HSE predicts that La2CuMnSe5 (Cmc21) has a calculated energy band gap of 0.00 eV. r²SCAN gives HfFePdAl intermetallic (F-43m, No. 216) a calculated energy band gap of 0.00 eV.